DFT results

According to r²SCAN+U, Ni2La3SrO8 (Amm2) has a magnetisation μ_0M of 0.19 T.

At the DFT-HSE06 level, V_O in amorphous Sn33.33O66.67 (averaged over sites) (remark: this method failed its lab check; a learned potential made the glass; only 1 of 6 sites gave a value) shows a U_eff (q = +1) of -0.44 eV.

At the DFT-r2SCAN level, Sc2TeS2 (Fddd) shows a magnetization M of 0.0 Bohr magnetons per atom.

At the DFT-HSE06 level, AgCu (Pmma) (remark: doubtful) shows a Fermi velocity averaged over the Fermi surface of 12.85 10⁵ m/s.

At the MACE-MPA-0 (machine-learned potential) level, Ga2In2YSb5 (Immm) (remark: without LO-TO splitting) shows a highest Γ-point phonon frequency of 172 1/cm.

According to DFT-r2SCAN, La4NS3 (Cmmm) has a Re ε_r at 633 nm wavelength of -1.5 and an ε_2 at 633 nm of 1.7.

According to r²SCAN+rVV10 with HSE06 band edges, single-layer α-In2Se3 (tetrahedral In down) supported on Td-MoTe2 (remark: this method failed a lab check: a barrier's change between two contacts, against spectra) has a φ_Bn of 0.76 eV and a φ_Bp of 0.778 eV.

According to DFT-r2SCAN, ordered inverse spinel magnesium orthostannate (P4122) has a mean Mg on-site force constant of 181 N/m, a mean Sn on-site force constant of 462 N/m and a mean O on-site force constant of 217 N/m.

According to DFT (LDA), CoRhMnTi (F-43m) has a density of states N(E) averaged over approximately E_F ± 0.2 eV of 0.486 states/eV per atom, a Fermi velocity averaged over the Fermi surface of 2.930 10⁵ m/s, an electron spin polarization in an energy window around E_F of -1.51 % and a highest spin moment of any atom of 3.263 Bohr magnetons.

According to DFT-r2SCAN, Al3Pd2Eu (P6/mmm) has a DOS at E_F of 0.73 per eV per atom.

At the DFT-HSE06 level, CoNi3Se6 (R3) shows a theoretical energy band gap of 0.0 eV.

At the r²SCAN with HSE06 band edges level, a MgAu/GaAs(110) stack (remark: this method failed its lab check) shows a φ_Bn of 0.73 eV and a φ_Bp of 0.49 eV.

According to DFT-r2SCAN, In5CdLa2 (I4/mmm) has a ΔE_f of -0.5 eV/atom.

At the DFT-r2SCAN level, Fe2Mn (C2/m) shows an average Bader volume per Mn atom of 12.3 Å3 and an average Bader volume per Fe atom of 12.3 Å3.

According to r²SCAN with HSE06 band edges, V_O in SrSnO3 (strontium stannate) (Imma) (at (0.25, 0.04, 0.25), Wyckoff 8g, synthesis conditions most conducive to this defect) (remark: further charges may be stable; The perfect crystal gains by a distortion that a defect or a carrier set off in another calculation, so it is probably unstable at 0 K, and these numbers are for the undistorted form) has a defect formation energy at the valence band maximum (q = +2) of -3.92 eV, a defect formation energy at the valence band maximum (q = +1) of -1.23 eV and a defect formation energy at the valence band maximum (q = 0) of 1.50 eV.

At the r²SCAN+rVV10 level, amorphous Hf70Zn30 oxide (remark: a learned potential made the glass) shows a Cahill-Pohl lower limit to the thermal conductivity at room temperature of 0.90 W/m-K, a Cahill-Pohl lower limit to the thermal conductivity at high T of 0.99 W/m-K, a longitudinal sound velocity v_l of 4.70 km s⁻¹ and a shear wave velocity of 2.38 km s⁻¹.